Computed values

Rb2MnCl6 (Fm-3m)
functional: r²SCAN+U+rVV10
per-axis rms displacement of Rb atoms from equilibrium at 0 K: 0.055 angstrom
per-axis rms displacement of Mn atoms from equilibrium at 0 K: 0.045 angstrom
per-axis rms displacement of Cl atoms from equilibrium at 0 K: 0.062 angstrom

In2CrF6 (P-1)
functional: r²SCAN+U
per-axis rms displacement of In atoms from equilibrium at 0 K: 0.040 angstrom
per-axis rms displacement of Cr atoms from equilibrium at 0 K: 0.046 angstrom
per-axis rms displacement of F atoms from equilibrium at 0 K: 0.068 angstrom

AgAuF4 (Fddd)
functional: r2SCAN meta-GGA
per-axis rms displacement of Ag atoms from equilibrium at 0 K: 0.051 angstrom
per-axis rms displacement of Au atoms from equilibrium at 0 K: 0.036 angstrom
per-axis rms displacement of F atoms from equilibrium at 0 K: 0.069 angstrom

DyGa (Cmcm)
functional: r2SCAN meta-GGA
per-axis rms displacement of Dy atoms from equilibrium at 0 K: 0.035 angstrom
per-axis rms displacement of Ga atoms from equilibrium at 0 K: 0.043 angstrom

CrV4S8 (P63/mmc)
functional: r2SCAN meta-GGA
per-axis rms displacement of Cr atoms from equilibrium at 0 K: 0.041 angstrom
per-axis rms displacement of V atoms from equilibrium at 0 K: 0.039 angstrom
per-axis rms displacement of S atoms from equilibrium at 0 K: 0.046 angstrom

β-Ca2SiO4 (P21/c)
functional: r2SCAN meta-GGA
per-axis rms displacement of Ca atoms from equilibrium at 0 K: 0.048 angstrom
per-axis rms displacement of Si atoms from equilibrium at 0 K: 0.041 angstrom
per-axis rms displacement of O atoms from equilibrium at 0 K: 0.059 angstrom

OsSb2 (Pnnm)
functional: r2SCAN meta-GGA
per-axis rms displacement of Os atoms from equilibrium at 0 K: 0.026 angstrom
per-axis rms displacement of Sb atoms from equilibrium at 0 K: 0.031 angstrom

IrNbS4 (Pmn21)
functional: r²SCAN+rVV10
per-axis rms displacement of Ir atoms from equilibrium at 0 K: 0.027 angstrom
per-axis rms displacement of Nb atoms from equilibrium at 0 K: 0.036 angstrom
per-axis rms displacement of S atoms from equilibrium at 0 K: 0.046 angstrom

Ge3Pr2Zn6 (P-62m)
functional: r2SCAN meta-GGA
per-axis rms displacement of Pr atoms from equilibrium at 0 K: 0.035 angstrom
per-axis rms displacement of Zn atoms from equilibrium at 0 K: 0.049 angstrom
per-axis rms displacement of Ge atoms from equilibrium at 0 K: 0.040 angstrom

Bi5La3O12 (I-43m)
functional: r2SCAN meta-GGA
per-axis rms displacement of La atoms from equilibrium at 0 K: 0.034 angstrom
per-axis rms displacement of Bi atoms from equilibrium at 0 K: 0.031 angstrom
per-axis rms displacement of O atoms from equilibrium at 0 K: 0.062 angstrom

AsO12Y6 (R-3)
functional: r2SCAN meta-GGA
per-axis rms displacement of Y atoms from equilibrium at 0 K: 0.037 angstrom
per-axis rms displacement of As atoms from equilibrium at 0 K: 0.033 angstrom
per-axis rms displacement of O atoms from equilibrium at 0 K: 0.055 angstrom

CrMnO8P2 (P21/m)
functional: r²SCAN+U
per-axis rms displacement of Mn atoms from equilibrium at 0 K: 0.039 angstrom
per-axis rms displacement of Cr atoms from equilibrium at 0 K: 0.038 angstrom
per-axis rms displacement of P atoms from equilibrium at 0 K: 0.039 angstrom
per-axis rms displacement of O atoms from equilibrium at 0 K: 0.055 angstrom